Within r²SCAN+rVV10, C16H15NO (#1) is found to have an electron DOS mass mde of 2.9 m₀, an electron effective density of states (Nc) at room temperature of 1.2e+20 cm⁻³, an energy offset of the second conduction band from the first of 0.04 eV, a hole effective mass mp* of 4.0 m₀, a density of states effective mass of holes of 6.2 m₀ and a hole effective density of states (Nv) at room temperature of 3.9e+20 cm⁻³.
CuLaRhSn2 (#129) was studied in DFT-r2SCAN, where its real part of the dielectric constant at a wavelength of 633 nm equals -1.8 and its imaginary part of the dielectric constant at a wavelength of 633 nm equals 11.
Ba2Pt6InAs (R-3m) was studied in DFT-r2SCAN, where its imaginary dielectric function ε2 (interband only) at 0.5 eV equals 57, its imaginary dielectric function ε2 (interband only) at 0.75 eV equals 32, its imaginary dielectric function ε2 (interband only) at 1 eV equals 20, its imaginary dielectric function ε2 (interband only) at 1.25 eV equals 17, its imaginary dielectric function ε2 (interband only) at 1.5 eV equals 17 and its imaginary dielectric function ε2 (interband only) at 2 eV equals 16.
Within r²SCAN+rVV10, CsPaPo3 (#221) is found to have an atomic volume of 44.4 Å^3/atom.
Ga2Ni4SrY2(010) (#12) (4.1 Å film) was studied in DFT-PBEsol, where its density of states N(E) averaged over approximately EF ± 0.2 eV equals 0.562 states/eV per atom.
CoPt (#141) was studied in DFT-r2SCAN, where its average QTAIM charge of Co equals 0.54 e and its average QTAIM charge of Pt equals -0.54 e.
Within r²SCAN with HSE06 band edges, Si(111) with a TiB2 overlayer (remark: this method failed its lab check) is found to have a ΦBn of 0.41 eV and a ΦBp of 0.71 eV.
a-Zr63N37 (at.%) was studied in DFT-r2SCAN (remark: a learned potential made the glass; some cells are partly ordered; this method failed its lab check), where its total thermal conductivity κ_tot at room temperature equals 3.35 W m-1 K-1, its electronic thermal conductivity at room temperature equals 2.74 W m-1 K-1 and its κL(300 K) equals 0.60 W m-1 K-1.
Au4BrCl3 (Cmm2) was studied in r²SCAN + spin-orbit coupling, where its valence-band spin-splitting energy equals 6 meV, its spin-splitting parameter α of the valence band equals 0.14 eV Å and its conduction band spin-splitting energy equals 0.00 meV.
ordered Mg0.875Zn0.125 (#187) was studied in rVV10 (remark: doubtful), where its density of states N(E) averaged over approximately EF ± 0.2 eV equals 0.340 states/eV per atom.
Within r²SCAN+U, Mn5O8Sn (#1) is found to have an electron band mass of 0.80 m₀.
Within DFT-r2SCAN, Ag12Al6Ga (#148) is found to have an electric field gradient Vzz at Ga of -1.50 ×10²¹ V/m², a Ga quadrupolar asymmetry parameter ηQ of 0.00, an abs(CQ) for Ga of 6.22 MHz, a highest-frequency Ga NQR line of 3.11 MHz, an electric field gradient Vzz at Al of 0.25 ×10²¹ V/m² and an Al quadrupolar asymmetry parameter ηQ of 0.92.